Computed values

Q: What does DFT (PBEsol) give for V3Si5Ge (#5)?
A: The volume of the unit cell (18 atoms) is 229.2 Å³.

Task: estimate the DFT (r2SCAN) result for MgPb3Sn2Se6 (magnesium lead tin selenide) (#156).
Answer: volume of the unit cell 327.1 Å³ and number of atoms in the cell 12